First-principles data

| Formula | Symmetry | Theory | Remark | Result |
|---|---|---|---|---|
| orthorhombic tridymite (O2Si) | C2221, no. 20 | MACE-MPA-0 (machine-learned potential) | - | cell volume 379.2 Å³; number of formula units Z 8 |
| Hf5SbTe4 | Amm2, no. 38 | LDA | - | cell volume (Z = 2) 445.2 Å³ |
| CrGaO6Sr2 | Fm-3m, no. 225 | r2SCAN+U | - | cell volume 450.8 Å³; number of atoms in the cell 40 |
| Li8O6Pb | R-3, no. 148 | LDA | - | cell volume (hexagonal axes) 408.5 Å³; number of formula units Z 3 |
| Bi2O4Sr | C2/m, no. 12 | rev-vdW-DF2 | - | cell volume (Z = 4) 509.8 Å³ |
| Au2ClI | R-3m, no. 166 | RPBE | - | cell volume (hexagonal axes) 316.7 Å³; number of atoms in the cell 12 |
| HfO8Ta2Ti | P2/m, no. 10 | r2SCAN | - | cell volume (12 atoms) 141.4 Å³ |
| AgNb2Ta3 | P4/mmm, no. 123 | r2SCAN | - | cell volume (6 atoms) 107.6 Å³ |
| GeIr2Pt2Si3 | Pm, no. 6 | PBE | - | cell volume 122.4 Å³; number of atoms in the cell 8; volume per atom 15.30 Å³ |
| AsAuCa2 | Fm-3m, no. 225 | optB88-vdW | - | cell volume 375.7 Å³; number of formula units Z 4 |
| CaGaS4Sc | Imma, no. 74 | r2SCAN | - | cell volume (Z = 4) 612.6 Å³; volume per atom 21.88 Å³ |
| GeMgSc | P63/mmc, no. 194 | PET-OMAD-S (machine-learned potential) | - | cell volume (Z = 2) 111.2 Å³ |
| ClKO3 | Pnma, no. 62 | r2SCAN | - | cell volume (Z = 4) 340.6 Å³ |
| Au2IRb3 | I4/mmm, no. 139 | r2SCAN | - | cell volume (12 atoms) 545.2 Å³ |
| Cu3Au-type Cu3Pt | - | MS2 | - | cell volume 48.78 Å³; number of atoms in the cell 4; volume per atom 12.19 Å³ |
| chalcopyrite AgInSe2 | I-42d | MS2 | - | cell volume 444.3 Å³; number of atoms in the cell 16 |
| Pd4S7Te | R3, no. 146 | PBE | - | cell volume (hexagonal axes) 671.6 Å³; number of atoms in the cell 36 |
| Hg3SSeTe | P3m1 | PBE+D3 | - | cell volume 181.0 Å³; number of formula units Z 1 |
| BaSrZn4 | Imm2, no. 44 | PET-OMat-S (machine-learned potential) | doubtful: it relaxed to a cell whose proportions differ from the given one's by over 8% | cell volume (12 atoms) 312.8 Å³ |
| AlPt4 | I4/m, no. 87 | PET-OMat-S (machine-learned potential) | - | cell volume 153.4 Å³; number of formula units Z 2 |
| D022-Ga3Ti | I4/mmm, no. 139 | PBEsol | - | cell volume (8 atoms) 122.8 Å³ |
| LiMgPd2 | Fm-3m, no. 225 | PBE | - | cell volume (16 atoms) 237.8 Å³ |
| Br2IRb | P63/mmc, no. 194 | r2SCAN+rVV10 | - | cell volume (Z = 2) 418.2 Å³; volume per atom 52.27 Å³ |
| Bi2Mn2O13Pb4 | Imm2, no. 44 | PBE+U | - | cell volume 612.4 Å³; number of atoms in the cell 42 |